Computed values

* ZnAg$_2$GeSe$_4$ (I$\bar{4}$): DFT (r2SCAN) energy above the convex hull 0.0 meV per atom, crystal binding energy relative to isolated atoms 3.05 eV per atom, density 5.60 g cm⁻³
* In$_2$FeTeSe$_3$ (P1): r2SCAN+rVV10 energy above the convex hull 36 meV per atom, crystal binding energy relative to isolated atoms 3.47 eV per atom, density 5.39 g cm⁻³, heat of formation with spin-orbit effects included -0.492 eV per atom